crystal & symmetry & system & method & remark & result & expt. \\
\hline
Rb2HgSe & Fm-3m & - & r²SCAN+rVV10 & - & formation energy per atom -0.92 eV atom⁻¹ & - \\
Ra$_3$Lu$_4$O$_9$ & R-3m & - & DFT-r2SCAN & - & formation energy per atom -3.42 eV atom⁻¹ & - \\
lutetium hafnate pyrochlore & - & - & r²SCAN+rVV10 & - & average volume per atom 12.5 A^3/atom & - \\
Bi$_2$PoO$_4$Se & P4/mmm & - & DFT-r2SCAN & - & average volume per atom 16.7 A^3/atom & - \\
niobium pentoxide (Nb$_2$O$_5$) & C2/m & under uniaxial strain of +3% in the [001] direction & DFT-PBEsol & without LO-TO splitting & highest Γ-point phonon frequency 948 cm-1 & unstrained Nb2O5 (N, C2/m): highest zone-centre phonon 995 cm⁻¹ (298 K) \\
CdHg3S4 & P-43m & -1.5% biaxial strain in the (110) plane & revTPSS & - & theoretical band gap 0.00 eV & - \\
TaWSi$_2$ & R-3m & - & DFT-r2SCAN & - & ρ 10.76 g/cm^3; average distance from each atom to its closest neighbor 2.516 Å; a-axis lattice constant 3.594 Å; unit-cell parameter c 17.42 Å; average distance from the W site to its 6 nearest neighbors 2.499 Å & - \\
Pb$_3$CdSe$_4$ & P4/mmm & -4.5% [110] uniaxial strain, lateral dimensions fixed & PET-MAD-S 1.6 (machine-learned potential) & - & E$_{strain}$ 23.48 meV atom⁻¹; longitudinal stress in uniaxial tension (+) or compression (−) -6.530 GPa & - \\
VAu$_4$ & C2/m & (100)-plane biaxial strain: +3% & PBEsol+SOC & - & magnetization M 0.00 μB per atom & unstrained VAu4 (Ni4Mo type, I4/m): saturation moment per atom 0.184 μB \\
rhombohedral KPrO$_2$ (0001) on a cubic germanium (111) substrate & - & - & r²SCAN+rVV10 with HSE06 band edges & 4f levels left out & valence band offset E$_v$(film) − E$_v$(substrate) -0.918 eV; conduction band offset E$_c$(film) − E$_c$(substrate) 3.44 eV & - \\
LiBe$_2$InSe$_4$ & I-4 & Na-on-Be substitution & r²SCAN, against HSE06's band edges & - & acceptor ionization energy 0.88 eV; ionization energy of the deepest defect level, measured from the nearer band edge 0.88 eV; acceptor-related photoluminescence band maximum ħω_max 1.45 eV; classical barrier for nonradiative carrier capture 1.30 eV & - \\
cesium hydroxide (CsOH) & Pnma & F-on-O substitution & r²SCAN with HSE06 band edges & further charges may be stable & (+/−) CTL above the VBM 4.09 eV; (+/−) CTL below the CBM 1.33 eV & - \\